{"compound": "C28H22CuF12N8OP2", "space_group": "C2", "method": "r²SCAN+rVV10", "EFG V_zz (Cu) [×10²¹ V/m²]": 12.3, "EFG asymmetry parameter η at the Cu site": 0.45, "magnitude of e²qQ/h at the Cu site [MHz]": 65.5, "highest zero-field quadrupole resonance frequency of the Cu nuclei [MHz]": 33.8, "EFG V_zz (P) [×10²¹ V/m²]": 0.65, "EFG asymmetry parameter η at the P site": 0.25}
{"compound": "RbAm(CO3)2", "space_group": "C2/c", "method": "r²SCAN shifted to the HSE06 gap", "zero-frequency electronic refractive index": 1.66, "optical permittivity ε_opt": 2.75, "refractive index n (λ = 589 nm)": 1.68, "optical anisotropy Δn in the long-wavelength limit": 0.104, "Δn at 589 nm": 0.115, "ν_d": 33}
{"compound": "Zr2WNi", "space_group": "P4/mmm", "method": "r2SCAN", "PDOS(E_F) of zirconium 4d orbitals per eV per atom of Zr": 0.62, "PDOS(E_F) of tungsten 5d orbitals per eV per atom of W": 0.95, "PDOS(E_F) of nickel 3d orbitals per eV per atom of Ni": 0.49}
{"compound": "U2AmO6", "space_group": "P2", "method": "r²SCAN+U", "m_e* (DOS) [m_0]": 5.3, "effective density of states in the conduction band at room temperature [cm^-3]": 3.1e+20, "splitting between the lowest CB and the next like-spin CB [eV]": 0.00, "E_CBM(opposite spin) − E_CBM [eV]": 0.77, "effective mass of a hole (m*_h) [m_0]": 4.6, "effective hole mass for density of states calculations [m_0]": 2.5}
{"compound": "Co3Te8", "space_group": "R-3", "method": "r2SCAN", "E_f [eV per atom]": -0.10}
{"compound": "PtSi3P2", "space_group": "P1", "system": "300 K", "method": "r2SCAN", "ω at 50% κ_ph accumulation [cm-1]": 57, "ω at 90% κ_ph accumulation [cm-1]": 102}
{"compound": "Lu2Ge2O7", "space_group": "C2/m", "system": "(110) surface", "method": "r2SCAN", "surface energy per unit area [J/m2]": 1.06}
{"compound": "S", "space_group": "P3221", "system": "at 0.5 GPa", "method": "HSE06+D3", "electron effective mass [m_0]": 0.86}
{"compound": "Fe4CoPd2Ni", "space_group": "I4/mmm", "system": "-1.2% (001) biaxial strain", "method": "PBEsol", "density of states within about 0.2 eV of the Fermi energy [states/eV per atom]": 0.793, "spin polarization near E_F [%]": -56.02, "maximum local spin moment [μ_B]": 2.706, "E_MAE (easy axis > 0) [meV per atom]": 0.022, "volumetric magnetocrystalline anisotropy K_mc (positive for easy axis, negative for easy plane) [MJ/m³]": 0.295, "orbital magnetic moment of the most magnetic element [μ_B]": 0.056}
{"compound": "Ti3Rh2Cd3", "space_group": "P4/mmm", "system": "(001) surface", "method": "r2SCAN", "remark": "perhaps lowered by a distortion", "surface energy per unit area [J/m2]": 0.82}
{"compound": "Mn5VO12", "space_group": "C2/m", "method": "r²SCAN+U+rVV10", "electron effective mass [m_0]": 2.90}
{"compound": "BaLaPd2Sn4", "space_group": "Amm2", "system": "119Sn Mössbauer spectroscopy", "method": "r2SCAN", "mean IS (vs. CaSnO3 or SnO2) [mm/s]": 1.93}
{"compound": "Ni5IrCu2", "space_group": "Immm", "method": "r2SCAN", "E_f [eV per atom]": 0.04}
{"compound": "Cd4Te3Se", "space_group": "P-43m", "system": "Se on Cd's site", "method": "r²SCAN+rVV10 with HSE06 band edges", "spectral width of the emission at room temperature (h⁺ capture, initial q = -2) [eV]": 0.36}
{"compound": "HfZr2Ni", "space_group": "Cmcm", "method": "r2SCAN", "mean Bader atomic volume of hafnium [Å³]": 20.0, "mean Bader atomic volume of zirconium [Å³]": 19.2, "mean Bader atomic volume of nickel [Å³]": 20.2}
{"compound": "ZnTe", "space_group": "R-3m", "system": "sheet, 3 layers", "method": "r²SCAN+D3(BJ)", "energy of cleavage [J/m2]": 0.31}
{"compound": "Cs6CdIn6Sn6", "space_group": "R-3", "method": "r2SCAN", "E_f [eV per atom]": -0.23}
{"compound": "La3Mg2Zn7", "space_group": "R-3m", "method": "r2SCAN", "ħω_p (intraband, unscreened) [eV]": 3.68, "smallest principal Drude plasma energy ħω_p [eV]": 3.33, "lowest plasmon energy [eV]": 12.13, "−ε_1/ε_2 at 633 nm": 0.34, "solar absorptance of an opaque sample [%]": 35, "visible light transmittance of a 10 nm film [%]": 22}
{"compound": "NaNb3O8", "space_group": "Ibam", "system": "(101) surface, terminated by a half layer of O over O", "method": "r2SCAN", "vertical relaxation of surface oxygen (negative towards the centre of the slab) [Å]": -0.26}
{"compound": "non-crystalline Ba-doped Ta2O5 (13 cation % Ba)", "method": "r²SCAN+rVV10", "remark": "a learned potential made the glass", "density [g/cm3]": 7.471, "elastic modulus (E) [GPa]": 90.850, "mean coordination of the cations": 6.094, "bond length averaged over all bonds [Å]": 2.117, "energy of formation ΔE_f [eV per atom]": -3.094}
{"compound": "ZnSnP14", "space_group": "Pnma", "system": "Ge on P's site, site 8d at 0.02 0.58 0.85", "method": "r²SCAN with HSE06 band edges", "remark": "further charges may be stable", "no. of unpaired electrons for defect charge 0": 1, "no. of unpaired electrons for defect charge -1": 0.00}
{"compound": "double perovskite Sr2CrNbO6", "method": "r²SCAN+U shifted to the HSE06 gap", "direct absorption onset at α = 10 μm⁻¹ [eV]": 4.44, "absorption coefficient at 589 nm from direct transitions [per μm]": 0.00, "theoretical maximum power conversion efficiency of a 0.5 μm thick solar cell from direct absorption [%]": 0.0}
{"compound": "Na2SnAs2Se6", "space_group": "P-3", "method": "r²SCAN+rVV10", "energy above the convex hull [meV per atom]": 4, "cohesive energy (E_coh) [eV per atom]": 3.13, "density [g/cm3]": 4.68, "spin-orbit-corrected formation energy per atom [eV per atom]": -0.582}
{"compound": "Ba5Sb4", "space_group": "Cmce", "method": "r2SCAN", "density [g/cm3]": 5.20, "signed distance to the hull of all other phases (positive above) [meV per atom]": -38, "cohesive energy (E_coh) [eV per atom]": 3.57, "expt.": "Ba5Sb4 (Gd5Si4 type, Pnma): density = 5.37 g/cm³ (X-ray density, X-ray diffraction)"}